Computed values

compound, symmetry, functional, volume magnetization μ_0M [T], degree of spin polarisation at the Fermi energy [%]
monoclinic Rb2UZr2Se6, C2/m, r2SCAN+rVV10, 0.13, 22